Calculated properties

CaMg2As2 [P-3m1], Ca vacancy, in the growth that favours it most | r²SCAN with HSE06 band edges | ΔEf(q = +2) with the Fermi energy at the VBM 3.37 eV | ΔEf(q = 0) with the Fermi energy at the VBM 2.58 eV | ΔEf(q = -1) with the Fermi energy at the VBM 2.60 eV | ΔEf(q = -2) with the Fermi energy at the VBM 2.71 eV
SrS(100) on a ZnSnSb₂(110) substrate | r²SCAN+rVV10 with HSE06 band edges | Ev(SrS) - Ev(ZnSnSb₂) -2.02 eV | Ec(SrS) - Ec(ZnSnSb₂) 1.04 eV
β-Y₅Mg₂₄ | DFT-r2SCAN | frequency-pressure slope of the highest phonon mode 8.8 cm-1/GPa | γi of the highest-frequency mode 1.26 | lowest mode gamma of vibrations at 50 cm-1 or higher 1.0 | modulus of volume elasticity 41 GPa
Cu₂CdGeS₄(010)/Cu₂CdSiSe₄(010) interface | r²SCAN+rVV10 | work of interfacial separation 0.70 J m-2 | shortest nearest-neighbor distance across the interface 2.27 Å | interface dipole potential step ΔV 0.04 eV
monoclinic YBiSe₃ [P2₁/m] | r²SCAN with spin–orbit coupling (remark: The undoped crystal's own electrons and holes change the coefficient by 10 μV/K or more up to 10¹⁸ per cm³ at 900 K, and the second set's often at heavier doping and lower temperature too. Those values hang on the gap, and on giving electrons and holes the same relaxation time. r2SCAN usually makes a gap too narrow. HSE06 gives these bands a gap of 1.04 eV) | intrinsic carrier concentration at 600 K 1.6e+16 cm⁻³ | intrinsic carrier concentration at 900 K 5.6e+17 cm⁻³
monoclinic C₇H₅ClN₂O [P2₁/c] | r²SCAN+rVV10 | absolute value of eQV_zz/h at the chlorine nucleus 67.8 MHz | highest Cl NQR frequency 33.9 MHz
tetragonal CaRh₂GaSn [P4/nmm] | DFT-r2SCAN | g(EF) 0.47 per eV per atom
Ca2LaN [P4/nmm] | r²SCAN+rVV10 | ΔEf -0.76 eV atom⁻¹
MgFeIr2 [P4/mmm] | DFT-r2SCAN | N(EF) with SOC 0.31 per eV per atom | spin-orbit-corrected cohesive energy E_coh 5.05 eV atom⁻¹
tetragonal NaAg₂BiO₄ [P4/nmm] | DFT-r2SCAN | unscreened Drude plasma frequency ħω_p 1.74 eV | lowest principal unscreened plasma frequency 1.03 eV | fraction of incident sunlight absorbed by an opaque specimen 72 % | visible light transmittance of a 10 nm film 73 % | width of the photon-energy range with hyperbolic dispersion 0.00 eV | ⟨ε2^inter⟩ (800–2500 nm) 9.5
I4/mmm TiAl3(112) on R-3c Ga2O3(01-12) | r²SCAN+rVV10 with HSE06 band edges (remark: this method failed a lab check: a barrier's change between two metals on one substrate) | Ec − EF at the interface 0.75 eV | EF − Ev at the interface 3.88 eV
tetragonal VRhPdAu [P4mm] | r²SCAN with spin–orbit coupling | magnetocrystalline anisotropy energy per unit volume -0.23 MJ/m³ | magnetic anisotropy ΔE -0.087 meV per magnetic atom
tetragonal Pr₂Zr₂O₅S₂ [I4/mmm], (001) plane strained biaxially by +3% | DFT-PBEsol | perpendicular strain ε⊥ along the (001) normal -2.570 %
Ti2TaC2 [C2/c], interstitial Ne | DFT-r2SCAN | interstitial neon binding energy -4.32 eV | effective volume of one added neon atom 10.3 Å3 | change in total magnetic moment of the cell on adding one Ne atom 0.00 Bohr magnetons
trigonal copper gallium ditelluride [P3m1] | DFT-r2SCAN | DOS within ~0.2 eV of EF 0.185 states/eV per atom | ⟨vF⟩ 3.050 10⁵ m/s
Ge/Zn0.9375Cd0.0625Se on GaAs(110) | HSE06 with spin–orbit coupling (remark: this method failed a lab check: barrier for electrons) | Ec(Zn₀.₉₃₇₅Cd₀.₀₆₂₅Se) - Ec(Ge) 0.019 eV
monoclinic La₃Y₇ [C2/m] | DFT-r2SCAN | unscreened plasma frequency 1.85 eV | root-mean-square Fermi velocity 1.99 ×10⁵ m/s | ρ0λ product 30.5 ×10⁻¹⁶ Ω m² | minimum unscreened plasma frequency 1.30 eV | max. plasma freq. 2.15 eV | resistivity scaling figure of merit ρλ for the best axis 21.6 ×10⁻¹⁶ Ω m²
trigonal LiSrScBr₆ [P3̄1c] | r²SCAN+rVV10 | EFG asymmetry parameter η at the Sc site 0.00 | absolute value of eQV_zz/h at the scandium nucleus 0.446 MHz | highest Sc NQR frequency 0.095 MHz | Vzz at the Br nucleus 12.3 ×10²¹ V/m² | EFG asymmetry parameter η at the Br site 0.71 | absolute value of eQV_zz/h at the bromine nucleus 91.9 MHz
tetragonal trilithium niobate [I4̄2m] | PET-OMat-S (machine-learned potential) | lowest Γ-point phonon frequency excluding acoustic modes (imaginary reported as negative) 245.3 cm^-1
triclinic Li₂Ga₃VO₈ [P1] | DFT-r2SCAN | ΔEf -2.20 eV atom⁻¹
As₀.₄₃Sb₀.₁₈Se₀.₃₉ glass | r²SCAN+rVV10 (remark: a learned potential made the glass) | harmonic cV at 100 K 0.211 J/g·K | harmonic cV at 150 K 0.249 J/g·K | harmonic cV at 200 K 0.267 J/g·K | harmonic cV at 250 K 0.276 J/g·K | harmonic cV at 300 K 0.281 J/g·K | harmonic cV at 400 K 0.286 J/g·K
V5RuGe2 [P-4m2] | DFT-HSE06 | V/N 13.0 Å³ per atom
orthorhombic uranyl oxide [Pnma], (101) surface | DFT-r2SCAN | specific surface energy 0.61 J m-2
rhombohedral Tl₂AgCo₃F₁₂ [R3̄m] | r²SCAN+U | effective density of states in the valence band at 300 K 8.7e+20 cm⁻³ | E(VB) − E(VB−1) in the spin channel of the valence-band maximum 0.00 eV | separation of the valence-band edges of the two spin channels 0.04 eV
monoclinic C₃H₅KN₄O₃S [P2₁/c] | r²SCAN+rVV10 | effective mass of electrons along the crystallographic c axis 4.3 m_e | electron effective mass along the b axis 11 m_e
Al4O3(AsO4)2 [R32] | r²SCAN+D4 | ρ 4.14 g/cc | decomposition energy (negative if stable) 135 meV atom⁻¹
6H-ZnSe [P63mc] | DFT-r2SCAN | effective LO phonon energy ħω_LO 31 meV
Zr2GaN [R-3m], on the lattice of Ti2GaN | DFT-PBEsol | calculated bandgap energy 0.00 eV
monoclinic TlAg₂TeBr₈ [P2/m] | r²SCAN+rVV10 | Tl-6s N(EF) per eV per Tl atom 0.54 | Tl-6p N(EF) per eV per Tl atom 0.020 | Ag-4d N(EF) per eV per Ag atom 0.067 | Te-5s N(EF) per eV per Te atom 0.006 | Te-5p N(EF) per eV per Te atom 0.022 | Br-4p N(EF) per eV per Br atom 0.13
C12H14N2O10U [P-1] | r²SCAN+rVV10 | ΔE_hull 170 meV atom⁻¹ | cohesion energy 5.12 eV atom⁻¹ | ρ 2.36 g/cc | formation energy with SOC -0.777 eV atom⁻¹
C12H8Hg2I4N6 [P-1], (11-1) surface, ending in H (out of CH3) over CH2 (out of CH3), 2 C, CN, CH, NI (out of HgNI), C, N, N, C, HgN (out of HgNI) and I, from the bulk band edges | r²SCAN+rVV10 | surface electron affinity χ 4.73 eV
trigonal Y₃BiS₂ [P3̄m1] | DFT-r2SCAN (remark: metallic, and in good metals electrons carry most of the heat) | bulk-to-shear modulus ratio 1.81 | compressional wave velocity 4.79 km s⁻¹ | S-wave velocity VS 2.70 km s⁻¹ | Debye velocity 3.01 km s⁻¹ | Debye characteristic temperature 309 K | minimum lattice thermal conductivity 0.68 W m-1 K-1